Simulation summary

We ran r2SCAN+U on UInRbBr6 (space group P-31c) and found that its U–Br nearest-neighbor distance is 2.80 Å, its In–Br nearest-neighbor distance is 3.27 Å and its Rb–Br nearest-neighbor distance is 3.47 Å.